Computed values

tetragonal tin(II) oxide, N_O–V_Sn complex by HSE06 → net magnetic moment of the defect with charge -1 0 μ_B, net magnetic moment of the defect with charge -3 0 μ_B
zinc blende gallium monoarsenide [F-43m], Cu_Ga–Zn_Ga complex by HSE06 (remark: another spin is within 0.1 eV) → net magnetic moment of the defect with charge -1 2 μ_B
hafnium zirconate [Pc], F_O–Ta_Hf complex, compositionally ordered alloy by HSE06 (remark: F_O–Ta_Hf(-6) may not be converged; some electrons of F_O–Ta_Hf(-6) may be the host's own) → net magnetic moment of the defect with charge -6 0 μ_B
diamond cubic Si [Fd-3m], interstitial F next to interstitial F by HSE06 → net magnetic moment of the defect with charge +2 0 μ_B, net magnetic moment of the defect with charge 0 0 μ_B
hafnium(IV) silicate [I4₁/amd], P_Si–V_O complex by HSE06 → net magnetic moment of the defect with charge +3 0 μ_B, net magnetic moment of the defect with charge +1 0 μ_B, net magnetic moment of the defect with charge -1 0 μ_B, net magnetic moment of the defect with charge -3 0 μ_B
monoclinic gallium sesquioxide, F_O–Zr_Ga complex by HSE06 → net magnetic moment of the defect with charge +2 0 μ_B
wurtzite GaN [P63mc], B on Ga's site next to interstitial Ga by HSE06 (remark: B_Ga–Ga_i(+3) has rearranged away from the named sites) → net magnetic moment of the defect with charge +3 0 μ_B
h-BN [P63/mmc], vacancy of B next to a vacancy of N by HSE06 (remark: the host may rearrange around v_B–v_N(-2)) → net magnetic moment of the defect with charge -2 0 μ_B
bixbyite yttrium sesquioxide, Si_Y–V_Y complex by HSE06 (remark: the host may rearrange around Si_Y–v_Y(-4); Si_Y–v_Y(-4) may not be converged) → net magnetic moment of the defect with charge -4 0 μ_B
β-trisilicon tetranitride [P6₃/m], Mg_Si–Hᵢ complex by HSE06 → net magnetic moment of the defect with charge 0 1 μ_B, net magnetic moment of the defect with charge -1 0 μ_B, net magnetic moment of the defect with charge -3 0 μ_B
ferroelectric orthorhombic hafnium(IV) oxide, C_O–Si_Hf complex by HSE06 (remark: some electrons of C_O–Si_Hf(-4) may be the host's own) → net magnetic moment of the defect with charge -4 0 μ_B
monoclinic ZrO2 [P21/c], La on Zr's site by HSE06 (remark: the host may rearrange around La_Zr(+2)) → net magnetic moment of the defect with charge +2 3 μ_B
α-quartz SiO2 [P3221], C on Si's site next to Mg on Si's site by HSE06 (remark: C_Si–Mg_Si can rearrange into a lower defect) → net magnetic moment of the defect with charge 0 0 μ_B, net magnetic moment of the defect with charge -1 1 μ_B, net magnetic moment of the defect with charge -2 0 μ_B
4H-carborundum [P6₃mc], As_Si–Ge_Si complex by HSE06 → net magnetic moment of the defect with charge +1 0 μ_B
alpha-beryllium monoxide, B_Be–B_Be complex by HSE06 → net magnetic moment of the defect with charge +2 0 μ_B, net magnetic moment of the defect with charge 0 0 μ_B, net magnetic moment of the defect with charge -1 1 μ_B, net magnetic moment of the defect with charge -2 0 μ_B
α-quartz germanium(IV) oxide [P3₁21], Y_Ge by HSE06 (remark: Y_Ge can rearrange into a lower defect; the host may rearrange around Y_Ge(+2); a lower state of Y_Ge(+2) may be missing; another spin is within 0.1 eV) → net magnetic moment of the defect with charge +2 1 μ_B